{"compound": "Sr2ZrSnO6", "space_group": "P4mm", "method": "MACE-MPA-0 (machine-learned potential)", "unit cell volume (10 atoms) [Å³]": 143.4}
{"compound": "ordered Mg₀.₂₅Cd₀.₂₅Zn₀.₅O", "space_group": "No. 160", "method": "GGA-PBE", "unit cell volume (hexagonal axes, 24 atoms) [Å³]": 321.7, "volume per atom [Å³]": 13.40}
{"compound": "Hg1 Se6 Zn5", "space_group": "No. 21", "method": "Stillinger-Weber (force field)", "unit-cell volume (24 atoms) [Å³]": 566.0}
{"compound": "Ge1 Si3 Ta1 Zr3", "space_group": "No. 25", "method": "PET-MAD-S 1.6 (machine-learned potential)", "cell volume V (Z = 1) [Å³]": 142.9}
{"compound": "CaInCl3", "space_group": "R3m", "method": "PET-OMAD-S (machine-learned potential)", "unit cell volume (hexagonal axes, 15 atoms) [Å³]": 460.7, "volume per atom [Å³]": 30.72}
{"compound": "W3VS6Se2", "space_group": "P3m1", "method": "r2SCAN+D3(BJ)", "cell volume V (Z = 1) [Å³]": 221.4, "volume per atom [Å³]": 18.45}
{"compound": "P4 Sr3 Y2", "space_group": "No. 63", "method": "r²SCAN", "cell volume [Å³]": 1028, "number of atoms in the cell": 36}
{"compound": "Cd1 S1", "space_group": "No. 186", "method": "LDA", "cell volume V [Å³]": 293.0, "number of formula units Z": 6, "volume per atom [Å³]": 24.42}
{"compound": "Al1 Zn1 Zr2", "space_group": "No. 123", "method": "r²SCAN", "unit-cell volume (Z = 1) [Å³]": 74.96, "volume per atom [Å³]": 18.74}
{"compound": "Al1 As4 Ga1 In1 V1", "space_group": "No. 6", "method": "GGA-PBEsol", "unit cell volume (Z = 1) [Å³]": 191.2, "volume per atom [Å³]": 23.90}
{"compound": "Ni1 Ru2 W1", "space_group": "No. 139", "method": "GGA-PBEsol", "conventional cell volume (Z = 2) [Å³]": 106.0, "volume per atom [Å³]": 13.25}
{"compound": "B1 O6 Ta1 Zr1", "space_group": "No. 146", "method": "r2SCAN+rVV10", "unit-cell volume (hexagonal axes, Z = 3) [Å³]": 302.9}
{"compound": "ordered Hg₀.₂₅Zn₀.₇₅P₂", "space_group": "No. 7", "method": "r²SCAN", "volume of the conventional unit cell [Å³]": 489.8, "number of atoms in the cell": 24}
{"compound": "Ag2 F2 Pb2 Se1 Te1", "space_group": "No. 99", "method": "HSE06", "cell volume V [Å³]": 173.0, "number of atoms in the cell": 8, "volume per atom [Å³]": 21.63}
{"compound": "Ru1 S36 W17", "space_group": "No. 38", "method": "r2SCAN+rVV10", "volume of the unit cell [Å³]": 1958, "number of formula units Z": 2}
{"compound": "rock-salt InP", "space_group": "Fm-3m", "method": "LDA", "volume of the conventional unit cell (Z = 4) [Å³]": 160.0}